Computed values

Cs2LiSbCl6 (Fm-3m)
functional: r2SCAN+rVV10
energy above the ground-state hull: 0.0 meV atom⁻¹
cohesive energy (E_coh): 3.25 eV/atom
ρ_calc: 3.57 g cm⁻³
heat of formation with spin-orbit effects included: -1.860 eV/atom

C22H32N2O5 (P1)
functional: r2SCAN+rVV10
energy above the ground-state hull: 123 meV atom⁻¹
cohesive energy (E_coh): 4.67 eV/atom
ρ_calc: 1.29 g cm⁻³

Rb2NaBAs2 (C2/m, monoclinic)
functional: r2SCAN+rVV10
energy above the ground-state hull: 18 meV atom⁻¹
cohesive energy (E_coh): 3.01 eV/atom
ρ_calc: 3.19 g cm⁻³

RhH2Cl6 (C2/c)
functional: r2SCAN+rVV10
energy above the ground-state hull: 72 meV atom⁻¹
cohesive energy (E_coh): 2.69 eV/atom
ρ_calc: 2.78 g cm⁻³

Rb2Tl3NpO6 (C2/m, monoclinic)
functional: DFT (r2SCAN)
energy above the ground-state hull: 67 meV atom⁻¹
cohesive energy (E_coh): 4.24 eV/atom
ρ_calc: 7.52 g cm⁻³
heat of formation with spin-orbit effects included: -1.803 eV/atom

K3LaCl6 (P21/c)
functional: r2SCAN+rVV10
energy above the ground-state hull: 52 meV atom⁻¹
cohesive energy (E_coh): 3.99 eV/atom
ρ_calc: 2.46 g cm⁻³

TlAlP2S7 (C2, monoclinic)
functional: DFT (r2SCAN)
energy above the ground-state hull: 1 meV atom⁻¹
cohesive energy (E_coh): 3.58 eV/atom
ρ_calc: 3.28 g cm⁻³
heat of formation with spin-orbit effects included: -0.554 eV/atom

KPH4 (Cmcm, orthorhombic)
functional: DFT (r2SCAN)
energy above the ground-state hull: 30 meV atom⁻¹
cohesive energy (E_coh): 2.47 eV/atom
ρ_calc: 1.20 g cm⁻³

AgNiCl2F3 (C2/c, monoclinic)
functional: r2SCAN+U
energy above the ground-state hull: 153 meV atom⁻¹
ρ_calc: 4.15 g cm⁻³

GeS (P4/nmm, tetragonal)
functional: r2SCAN+rVV10
energy above the ground-state hull: 110 meV atom⁻¹
cohesive energy (E_coh): 3.76 eV/atom
ρ_calc: 4.21 g cm⁻³
lab value: GeS (Pnma): cohesive energy = 715 kJ/mol (heats of formation); GeS (amorphous): density = 3.31 g/cm³ (red-brown form, specific gravity)

Rb3Ca2PbBr9 (P-3m1)
functional: r2SCAN+rVV10
energy above the ground-state hull: 63 meV atom⁻¹
cohesive energy (E_coh): 3.46 eV/atom
ρ_calc: 3.74 g cm⁻³
heat of formation with spin-orbit effects included: -1.882 eV/atom

Ag3Ga3SiSe8 (P-4)
functional: r2SCAN+rVV10
energy above the ground-state hull: 3 meV atom⁻¹
cohesive energy (E_coh): 3.52 eV/atom
ρ_calc: 5.34 g cm⁻³

ordered USe1.5S0.5 (C2/m, monoclinic)
functional: r2SCAN+rVV10
energy above the ground-state hull: 35 meV atom⁻¹
cohesive energy (E_coh): 5.45 eV/atom
ρ_calc: 7.43 g cm⁻³
heat of formation with spin-orbit effects included: -1.586 eV/atom

Mg14MnCrO16 (Pmmm)
functional: r2SCAN+U
energy above the ground-state hull: 47 meV atom⁻¹
ρ_calc: 3.83 g cm⁻³

NdCrS3 (Pnma, orthorhombic)
functional: DFT (r2SCAN)
remark: 4f levels left out
energy above the ground-state hull: 0.0 meV atom⁻¹
ρ_calc: 5.06 g cm⁻³
net magnetic moment excluding 4f moments: 0.00 μB per formula unit

K2PmSmTe4 (P2/m, monoclinic)
functional: r2SCAN+rVV10
remark: 4f levels left out
energy above the ground-state hull: 0.0 meV atom⁻¹
ρ_calc: 5.06 g cm⁻³
heat of formation with spin-orbit effects included: -1.660 eV/atom

KSnVTe4 (Pm, monoclinic)
functional: r2SCAN+rVV10
energy above the ground-state hull: 80 meV atom⁻¹
cohesive energy (E_coh): 3.32 eV/atom
ρ_calc: 4.97 g cm⁻³
heat of formation with spin-orbit effects included: -0.551 eV/atom

ordered Ba1.5Sr0.5ReN3 (P-3m1, trigonal)
functional: DFT (r2SCAN)
energy above the ground-state hull: 0.0 meV atom⁻¹
cohesive energy (E_coh): 5.26 eV/atom
ρ_calc: 6.09 g cm⁻³
heat of formation with spin-orbit effects included: -0.936 eV/atom

AgNbS4 (P1, triclinic)
functional: DFT (r2SCAN)
energy above the ground-state hull: 71 meV atom⁻¹
cohesive energy (E_coh): 4.12 eV/atom
ρ_calc: 3.91 g cm⁻³

perovskite CaPbO3
functional: DFT (r2SCAN)
energy above the ground-state hull: 17 meV atom⁻¹
cohesive energy (E_coh): 4.63 eV/atom
ρ_calc: 7.17 g cm⁻³
heat of formation with spin-orbit effects included: -1.897 eV/atom

Cs3Sr2PuO6 (C2/m, monoclinic)
functional: DFT (r2SCAN)
energy above the ground-state hull: 0.0 meV atom⁻¹
cohesive energy (E_coh): 4.67 eV/atom
ρ_calc: 6.30 g cm⁻³
heat of formation with spin-orbit effects included: -2.544 eV/atom

K3LaTe2O9 (P63/mmc, hexagonal)
functional: DFT (r2SCAN)
energy above the ground-state hull: 0.0 meV atom⁻¹
cohesive energy (E_coh): 4.38 eV/atom
ρ_calc: 4.51 g cm⁻³
heat of formation with spin-orbit effects included: -1.933 eV/atom

Ba5In4Po4S7 (Imm2, orthorhombic)
functional: r2SCAN+rVV10
energy above the ground-state hull: 13 meV atom⁻¹
cohesive energy (E_coh): 4.14 eV/atom
ρ_calc: 5.65 g cm⁻³
heat of formation with spin-orbit effects included: -1.457 eV/atom

(C2H6OS)(CHBr3) (Cc, monoclinic)
functional: r2SCAN+rVV10
energy above the ground-state hull: 209 meV atom⁻¹
cohesive energy (E_coh): 3.51 eV/atom
ρ_calc: 2.57 g cm⁻³